Compound; Space group; Functional; Cell volume [Å³]; Number of atoms in the cell
HfO2; Pca21; MACE-MPA-0 (machine-learned potential); 135.0; 12